Computed values

Within TASK, Ca2Al3Ge [P-6m2] is found to have a calculated band gap of 0.00 eV.

Within DD-PBE0, AgAlC₄P₂N₂ [Cmm2] is found to have a calculated band gap of 5.88 eV.

Within HISS, Cd₃HgZn₂Te₆ [Cm] (ε_biax = +1% in the (100) plane) is found to have a calculated band gap of 1.67 eV.

RuCuAl₄ [C2/m] (-3% strain applied along the [100] axis) was studied in PBEsol+DMFT, where its calculated band gap equals 0.00 eV.

TaIrSi [F4̄3m] was studied in WC, where its calculated band gap equals 0.76 eV.

Within DD-r2SCANH with spin-orbit coupling, stannite-type Cu₂ZnGeS₄ is found to have a calculated band gap of 1.60 eV. When it is measured, the band gap is 2.25 eV (stannite, 300 K, direct).

Within HSE, SrSiP₂ [C2/c] is found to have a calculated band gap of 1.56 eV.

orthorhombic LiGaSe₂ (geometry: r2SCAN) was studied in HISS, where its calculated band gap equals 3.62 eV. Experimentally, it has a band gap of 3.34 eV (single crystal, 298 K).